Formula	Space group	Theory	Result
Ta3SiGe5	C2	PET-OMat-S (machine-learned potential)	unit cell volume (Z = 2) 291.0 Å³; volume per atom 16.17 Å³
Hf2TiO6	I4/mmm	PBEsol	unit-cell volume (Z = 2) 183.1 Å³